Within HSE06 + SOC, conduction electrons in strontium aluminate (SrAl2O4) (#173) is found to have a Seebeck coefficient S at T = 300 K and doping concentration 1e+18 cm⁻³ of -384 μV K⁻¹, a Seebeck coefficient S at T = 300 K and doping concentration 1e+19 cm⁻³ of -196 μV K⁻¹ and a Seebeck coefficient S at T = 300 K and doping concentration 1e+20 cm⁻³ of -59 μV K⁻¹.
Within HSE06 + SOC, electrons in Ba2Zn2P2O (C2/m) is found to have a Seebeck coefficient S at T = 300 K and doping concentration 1e+18 cm⁻³ of -378 μV K⁻¹, a Seebeck coefficient S at T = 300 K and doping concentration 1e+19 cm⁻³ of -189 μV K⁻¹ and a Seebeck coefficient S at T = 300 K and doping concentration 1e+20 cm⁻³ of -57 μV K⁻¹.
Within r²SCAN + SOC, electrons in ZrTi2Pt4Sb4 (I-42m) (remark: The undoped crystal's own electrons and holes change the coefficient by 10 μV/K or more up to 10¹⁹ per cm³ at 900 K, and the second set's often at heavier doping and lower temperature too. Those values hang on the gap, and on giving electrons and holes the same relaxation time. HSE06 gives these bands a gap of 1.40 eV) is found to have a Seebeck coefficient S at T = 300 K and doping concentration 1e+18 cm⁻³ of -516 μV K⁻¹, a Seebeck coefficient S at T = 300 K and doping concentration 1e+19 cm⁻³ of -321 μV K⁻¹, a Seebeck coefficient S at T = 300 K and doping concentration 1e+20 cm⁻³ of -153 μV K⁻¹ and a Seebeck coefficient S at T = 300 K and doping concentration 1e+21 cm⁻³ of -63 μV K⁻¹.
Within HSE06 + SOC, hole transport in HgAg2SiS4 (#121) is found to have a Seebeck coefficient S at T = 300 K and doping concentration 1e+18 cm⁻³ of 589 μV K⁻¹, a Seebeck coefficient S at T = 300 K and doping concentration 1e+19 cm⁻³ of 390 μV K⁻¹, a Seebeck coefficient S at T = 300 K and doping concentration 1e+20 cm⁻³ of 193 μV K⁻¹ and a Seebeck coefficient S at T = 300 K and doping concentration 1e+21 cm⁻³ of 61 μV K⁻¹.
Hole transport in ZrAlSbO6 (#102) was studied in r²SCAN + SOC, where its Seebeck coefficient S at T = 300 K and doping concentration 1e+18 cm⁻³ equals 565 μV K⁻¹, its Seebeck coefficient S at T = 300 K and doping concentration 1e+19 cm⁻³ equals 368 μV K⁻¹, its Seebeck coefficient S at T = 300 K and doping concentration 1e+20 cm⁻³ equals 181 μV K⁻¹ and its Seebeck coefficient S at T = 300 K and doping concentration 1e+21 cm⁻³ equals 51 μV K⁻¹.
Within HSE06 + SOC, hole transport in hexalithium uranate (Li6UO6) (#166) is found to have a Seebeck coefficient S at T = 300 K and doping concentration 1e+18 cm⁻³ of 612 μV K⁻¹, a Seebeck coefficient S at T = 300 K and doping concentration 1e+19 cm⁻³ of 415 μV K⁻¹, a Seebeck coefficient S at T = 300 K and doping concentration 1e+20 cm⁻³ of 226 μV K⁻¹ and a Seebeck coefficient S at T = 300 K and doping concentration 1e+21 cm⁻³ of 98 μV K⁻¹.
Electrons in Cu2MgGeTe4 (I-42m) was studied in r²SCAN + SOC (remark: The undoped crystal's own electrons and holes change the coefficient by 10 μV/K or more up to 10¹⁸ per cm³ at 300 K, up to 10¹⁹ at 600 K and up to 10²⁰ at 900 K, and the second set's often at heavier doping and lower temperature too. Those values hang on the gap, and on giving electrons and holes the same relaxation time. r2SCAN usually makes a gap too narrow. HSE06 gives these bands a gap of 0.71 eV), where its Seebeck coefficient S at T = 300 K and doping concentration 1e+18 cm⁻³ equals -401 μV K⁻¹, its Seebeck coefficient S at T = 300 K and doping concentration 1e+19 cm⁻³ equals -228 μV K⁻¹, its Seebeck coefficient S at T = 300 K and doping concentration 1e+20 cm⁻³ equals -82 μV K⁻¹ and its Seebeck coefficient S at T = 300 K and doping concentration 1e+21 cm⁻³ equals -36 μV K⁻¹.
Within r²SCAN + SOC, electrons in Sn4SeS3 (Pm) (remark: The undoped crystal's own electrons and holes change the coefficient by 10 μV/K or more up to 10¹⁸ per cm³ at 900 K, and the second set's often at heavier doping and lower temperature too. Those values hang on the gap, and on giving electrons and holes the same relaxation time. r2SCAN usually makes a gap too narrow. HSE06 gives these bands a gap of 0.99 eV) is found to have a Seebeck coefficient S at T = 300 K and doping concentration 1e+18 cm⁻³ of -392 μV K⁻¹, a Seebeck coefficient S at T = 300 K and doping concentration 1e+19 cm⁻³ of -203 μV K⁻¹, a Seebeck coefficient S at T = 300 K and doping concentration 1e+20 cm⁻³ of -71 μV K⁻¹ and a Seebeck coefficient S at T = 300 K and doping concentration 1e+21 cm⁻³ of -43 μV K⁻¹.
Within r²SCAN + SOC, conduction electrons in K2NiF4-type potassium tetrafluorozincate is found to have a Seebeck coefficient S at T = 300 K and doping concentration 1e+18 cm⁻³ of -411 μV K⁻¹, a Seebeck coefficient S at T = 300 K and doping concentration 1e+19 cm⁻³ of -220 μV K⁻¹ and a Seebeck coefficient S at T = 300 K and doping concentration 1e+20 cm⁻³ of -72 μV K⁻¹.
Within r²SCAN + SOC, hole transport in ordered BaZr0.25Ti0.75O3 (#107) is found to have a Seebeck coefficient S at T = 300 K and doping concentration 1e+18 cm⁻³ of 642 μV K⁻¹, a Seebeck coefficient S at T = 300 K and doping concentration 1e+19 cm⁻³ of 444 μV K⁻¹, a Seebeck coefficient S at T = 300 K and doping concentration 1e+20 cm⁻³ of 252 μV K⁻¹ and a Seebeck coefficient S at T = 300 K and doping concentration 1e+21 cm⁻³ of 84 μV K⁻¹.
Hole transport in thorium triselenide (ThSe3) (#11) was studied in HSE06 + SOC, where its Seebeck coefficient S at T = 300 K and doping concentration 1e+18 cm⁻³ equals 680 μV K⁻¹, its Seebeck coefficient S at T = 300 K and doping concentration 1e+19 cm⁻³ equals 482 μV K⁻¹, its Seebeck coefficient S at T = 300 K and doping concentration 1e+20 cm⁻³ equals 284 μV K⁻¹ and its Seebeck coefficient S at T = 300 K and doping concentration 1e+21 cm⁻³ equals 94 μV K⁻¹.
Within r²SCAN + SOC, electrons in Pb3TiO6 (Cmc21) is found to have a Seebeck coefficient S at T = 300 K and doping concentration 1e+18 cm⁻³ of -448 μV K⁻¹, a Seebeck coefficient S at T = 300 K and doping concentration 1e+19 cm⁻³ of -256 μV K⁻¹, a Seebeck coefficient S at T = 300 K and doping concentration 1e+20 cm⁻³ of -101 μV K⁻¹ and a Seebeck coefficient S at T = 300 K and doping concentration 1e+21 cm⁻³ of -34 μV K⁻¹.
Conduction electrons in Ga4SrO7 (#15) was studied in HSE06 + SOC, where its Seebeck coefficient S at T = 300 K and doping concentration 1e+18 cm⁻³ equals -368 μV K⁻¹, its Seebeck coefficient S at T = 300 K and doping concentration 1e+19 cm⁻³ equals -181 μV K⁻¹ and its Seebeck coefficient S at T = 300 K and doping concentration 1e+20 cm⁻³ equals -53 μV K⁻¹.
Within HSE06 + SOC, holes in InSbTe3 (P21/m) is found to have a Seebeck coefficient S at T = 300 K and doping concentration 1e+18 cm⁻³ of -6 μV K⁻¹, a Seebeck coefficient S at T = 300 K and doping concentration 1e+19 cm⁻³ of 0 μV K⁻¹, a Seebeck coefficient S at T = 300 K and doping concentration 1e+20 cm⁻³ of 42 μV K⁻¹ and a Seebeck coefficient S at T = 300 K and doping concentration 1e+21 cm⁻³ of 43 μV K⁻¹.
Conduction electrons in ZrSe5 (#63) was studied in HSE06 + SOC, where its Seebeck coefficient S at T = 300 K and doping concentration 1e+18 cm⁻³ equals -342 μV K⁻¹, its Seebeck coefficient S at T = 300 K and doping concentration 1e+19 cm⁻³ equals -203 μV K⁻¹, its Seebeck coefficient S at T = 300 K and doping concentration 1e+20 cm⁻³ equals -64 μV K⁻¹ and its Seebeck coefficient S at T = 300 K and doping concentration 1e+21 cm⁻³ equals -12 μV K⁻¹.
Within HSE06 + SOC, hole transport in SnHgS (#156) is found to have a Seebeck coefficient S at T = 300 K and doping concentration 1e+18 cm⁻³ of 522 μV K⁻¹, a Seebeck coefficient S at T = 300 K and doping concentration 1e+19 cm⁻³ of 324 μV K⁻¹, a Seebeck coefficient S at T = 300 K and doping concentration 1e+20 cm⁻³ of 135 μV K⁻¹ and a Seebeck coefficient S at T = 300 K and doping concentration 1e+21 cm⁻³ of 27 μV K⁻¹.
Within HSE06 + SOC, holes in defect chalcopyrite CdIn2Te4 (I-4) is found to have a Seebeck coefficient S at T = 300 K and doping concentration 1e+18 cm⁻³ of 390 μV K⁻¹, a Seebeck coefficient S at T = 300 K and doping concentration 1e+19 cm⁻³ of 220 μV K⁻¹, a Seebeck coefficient S at T = 300 K and doping concentration 1e+20 cm⁻³ of 112 μV K⁻¹ and a Seebeck coefficient S at T = 300 K and doping concentration 1e+21 cm⁻³ of 34 μV K⁻¹.
Hole transport in delafossite NbCuN2 was studied in HSE06 + SOC, where its Seebeck coefficient S at T = 300 K and doping concentration 1e+18 cm⁻³ equals 360 μV K⁻¹, its Seebeck coefficient S at T = 300 K and doping concentration 1e+19 cm⁻³ equals 182 μV K⁻¹, its Seebeck coefficient S at T = 300 K and doping concentration 1e+20 cm⁻³ equals 78 μV K⁻¹ and its Seebeck coefficient S at T = 300 K and doping concentration 1e+21 cm⁻³ equals 87 μV K⁻¹.
Within HSE06 + SOC, conduction electrons in VHgO3 (#2) is found to have a Seebeck coefficient S at T = 300 K and doping concentration 1e+18 cm⁻³ of -608 μV K⁻¹, a Seebeck coefficient S at T = 300 K and doping concentration 1e+19 cm⁻³ of -411 μV K⁻¹, a Seebeck coefficient S at T = 300 K and doping concentration 1e+20 cm⁻³ of -222 μV K⁻¹ and a Seebeck coefficient S at T = 300 K and doping concentration 1e+21 cm⁻³ of -78 μV K⁻¹.
Within HSE06 + SOC, holes in GeSbTe3 (R-3) is found to have a Seebeck coefficient S at T = 300 K and doping concentration 1e+18 cm⁻³ of 462 μV K⁻¹, a Seebeck coefficient S at T = 300 K and doping concentration 1e+19 cm⁻³ of 280 μV K⁻¹, a Seebeck coefficient S at T = 300 K and doping concentration 1e+20 cm⁻³ of 125 μV K⁻¹ and a Seebeck coefficient S at T = 300 K and doping concentration 1e+21 cm⁻³ of 26 μV K⁻¹.
Within HSE06 + SOC, hole transport in PtTa2Se7 (#12) is found to have a Seebeck coefficient S at T = 300 K and doping concentration 1e+18 cm⁻³ of -8 μV K⁻¹, a Seebeck coefficient S at T = 300 K and doping concentration 1e+19 cm⁻³ of -8 μV K⁻¹, a Seebeck coefficient S at T = 300 K and doping concentration 1e+20 cm⁻³ of -9 μV K⁻¹ and a Seebeck coefficient S at T = 300 K and doping concentration 1e+21 cm⁻³ of 19 μV K⁻¹.
Within r²SCAN + SOC, conduction electrons in Ru5Ta3B2 (#127) (remark: The undoped crystal's own electrons and holes change the coefficient by 10 μV/K or more up to 10²¹ per cm³ at 300 K, up to 10²¹ at 600 K and up to 10²¹ at 900 K, and the second set's often at heavier doping and lower temperature too. Those values hang on the overlap, and on giving electrons and holes the same relaxation time. r2SCAN can close a real gap. HSE06 gives these bands no gap) is found to have a Seebeck coefficient S at T = 300 K and doping concentration 1e+18 cm⁻³ of -3 μV K⁻¹, a Seebeck coefficient S at T = 300 K and doping concentration 1e+19 cm⁻³ of -3 μV K⁻¹, a Seebeck coefficient S at T = 300 K and doping concentration 1e+20 cm⁻³ of -3 μV K⁻¹ and a Seebeck coefficient S at T = 300 K and doping concentration 1e+21 cm⁻³ of -2 μV K⁻¹.
Electrons in CaC4O4 (I41/amd) was studied in r²SCAN + SOC, where its Seebeck coefficient S at T = 300 K and doping concentration 1e+18 cm⁻³ equals -674 μV K⁻¹, its Seebeck coefficient S at T = 300 K and doping concentration 1e+19 cm⁻³ equals -476 μV K⁻¹, its Seebeck coefficient S at T = 300 K and doping concentration 1e+20 cm⁻³ equals -281 μV K⁻¹ and its Seebeck coefficient S at T = 300 K and doping concentration 1e+21 cm⁻³ equals -111 μV K⁻¹.
Within r²SCAN + SOC, electrons in BaMoO4 (P21/m) (remark: The electrons are so heavy that they may hop rather than move in bands, which the calculation assumes) is found to have a Seebeck coefficient S at T = 300 K and doping concentration 1e+18 cm⁻³ of -803 μV K⁻¹, a Seebeck coefficient S at T = 300 K and doping concentration 1e+19 cm⁻³ of -605 μV K⁻¹, a Seebeck coefficient S at T = 300 K and doping concentration 1e+20 cm⁻³ of -407 μV K⁻¹ and a Seebeck coefficient S at T = 300 K and doping concentration 1e+21 cm⁻³ of -210 μV K⁻¹.
Conduction electrons in zinc selenate (ZnSeO4) (#63) was studied in HSE06 + SOC, where its Seebeck coefficient S at T = 300 K and doping concentration 1e+18 cm⁻³ equals -373 μV K⁻¹, its Seebeck coefficient S at T = 300 K and doping concentration 1e+19 cm⁻³ equals -185 μV K⁻¹ and its Seebeck coefficient S at T = 300 K and doping concentration 1e+20 cm⁻³ equals -55 μV K⁻¹.
Hole transport in Sr2BaO3 (#164) was studied in HSE06 + SOC, where its Seebeck coefficient S at T = 300 K and doping concentration 1e+18 cm⁻³ equals 727 μV K⁻¹, its Seebeck coefficient S at T = 300 K and doping concentration 1e+19 cm⁻³ equals 530 μV K⁻¹, its Seebeck coefficient S at T = 300 K and doping concentration 1e+20 cm⁻³ equals 338 μV K⁻¹ and its Seebeck coefficient S at T = 300 K and doping concentration 1e+21 cm⁻³ equals 179 μV K⁻¹.
Conduction electrons in tantalum(V) oxide (Ta2O5) (#59) was studied in HSE06 + SOC, where its Seebeck coefficient S at T = 300 K and doping concentration 1e+18 cm⁻³ equals -514 μV K⁻¹, its Seebeck coefficient S at T = 300 K and doping concentration 1e+19 cm⁻³ equals -318 μV K⁻¹, its Seebeck coefficient S at T = 300 K and doping concentration 1e+20 cm⁻³ equals -142 μV K⁻¹ and its Seebeck coefficient S at T = 300 K and doping concentration 1e+21 cm⁻³ equals -43 μV K⁻¹.
Conduction electrons in dolomite-type SrSnB2O6 was studied in HSE06 + SOC, where its Seebeck coefficient S at T = 300 K and doping concentration 1e+18 cm⁻³ equals -441 μV K⁻¹, its Seebeck coefficient S at T = 300 K and doping concentration 1e+19 cm⁻³ equals -248 μV K⁻¹, its Seebeck coefficient S at T = 300 K and doping concentration 1e+20 cm⁻³ equals -90 μV K⁻¹ and its Seebeck coefficient S at T = 300 K and doping concentration 1e+21 cm⁻³ equals -28 μV K⁻¹.
Within HSE06 + SOC, conduction electrons in NbCu3Se3S (#160) is found to have a Seebeck coefficient S at T = 300 K and doping concentration 1e+18 cm⁻³ of -608 μV K⁻¹, a Seebeck coefficient S at T = 300 K and doping concentration 1e+19 cm⁻³ of -410 μV K⁻¹, a Seebeck coefficient S at T = 300 K and doping concentration 1e+20 cm⁻³ of -218 μV K⁻¹ and a Seebeck coefficient S at T = 300 K and doping concentration 1e+21 cm⁻³ of -72 μV K⁻¹.
Electrons in β-PtO2 (Pnnm) was studied in r²SCAN + SOC (remark: The undoped crystal's own electrons and holes change the coefficient by 10 μV/K or more up to 10¹⁸ per cm³ at 600 K and up to 10²⁰ at 900 K, and the second set's often at heavier doping and lower temperature too. Those values hang on the gap, and on giving electrons and holes the same relaxation time. r2SCAN usually makes a gap too narrow. HSE06 gives these bands a gap of 2.04 eV), where its Seebeck coefficient S at T = 300 K and doping concentration 1e+18 cm⁻³ equals -729 μV K⁻¹, its Seebeck coefficient S at T = 300 K and doping concentration 1e+19 cm⁻³ equals -531 μV K⁻¹, its Seebeck coefficient S at T = 300 K and doping concentration 1e+20 cm⁻³ equals -338 μV K⁻¹ and its Seebeck coefficient S at T = 300 K and doping concentration 1e+21 cm⁻³ equals -168 μV K⁻¹.
Within r²SCAN + SOC, conduction electrons in alpha-titanium aluminum carbide 312 (remark: The undoped crystal's own electrons and holes change the coefficient by 10 μV/K or more up to 10²¹ per cm³ at 300 K, up to 10²¹ at 600 K and up to 10²¹ at 900 K, and the second set's often at heavier doping and lower temperature too. Those values, of which some even have their sign reversed, hang on the overlap, and on giving electrons and holes the same relaxation time. r2SCAN can close a real gap. HSE06 gives these bands no gap) is found to have a Seebeck coefficient S at T = 300 K and doping concentration 1e+18 cm⁻³ of 12 μV K⁻¹, a Seebeck coefficient S at T = 300 K and doping concentration 1e+19 cm⁻³ of 12 μV K⁻¹ and a Seebeck coefficient S at T = 300 K and doping concentration 1e+20 cm⁻³ of 12 μV K⁻¹.
Within r²SCAN + SOC, hole transport in double perovskite MoZnSr2O6 (#87) is found to have a Seebeck coefficient S at T = 300 K and doping concentration 1e+18 cm⁻³ of 729 μV K⁻¹, a Seebeck coefficient S at T = 300 K and doping concentration 1e+19 cm⁻³ of 530 μV K⁻¹, a Seebeck coefficient S at T = 300 K and doping concentration 1e+20 cm⁻³ of 334 μV K⁻¹ and a Seebeck coefficient S at T = 300 K and doping concentration 1e+21 cm⁻³ of 151 μV K⁻¹.